Q: What does GAM give for tetragonal InBiSb2O8 (space group I-4)?
A: The unit cell volume is 321.5 Å³ and the number of atoms in the cell is 24.